tetragonal Ba₃SrMo₄O₁₆ (space group No. 81), temperature: 900, bands: hse06, carriers: electrons, doping: 19
functional: AMSET without the carriers' screening of phonons (r2SCAN's bands fitted to HSE06's, with spin-orbit coupling)
AMSET thermopower at n = 10¹⁹ cm⁻³ and T = 900 K: -593 μV K⁻¹
(S²σ)_max (n-type, T = 900 K, AMSET): 0.6 μW/(cm K²)
peak n-type thermoelectric power factor S²σ at 900 K along the most favorable axis, from AMSET: 0.8 μW/(cm K²)
n-type power factor anisotropy at 900 K (AMSET, best-axis peak over worst-axis value at the same doping): 4.8
maximum figure of merit zT under electron doping at 900 K using an assumed lattice thermal conductivity: 0.05